Simulation summary

IrFe4Ru4 (space group I4/mmm) was studied in optPBE-vdW (remark: doubtful: it includes the strain energy of another functional's geometry), where its energy of mixing from IrRu8 and IrFe8 in the I4/mmm structure equals 18.90 meV/atom.